DFT results

ordered Mg2Sn0.75Si0.25 [Pm-3m, #221]
functional: r2SCAN meta-GGA
calculated minimum direct band gap with spin-orbit coupling: 0.18 eV

Bi11O16(PO4) [P1, #1]
functional: r2SCAN meta-GGA
calculated minimum direct band gap with spin-orbit coupling: 1.55 eV

CsHf2Cl9 [P2/c]
functional: r2SCAN+rVV10
calculated minimum direct band gap with spin-orbit coupling: 4.34 eV

H3SI [R3m, #160]
functional: r2SCAN+rVV10
calculated minimum direct band gap with spin-orbit coupling: 3.97 eV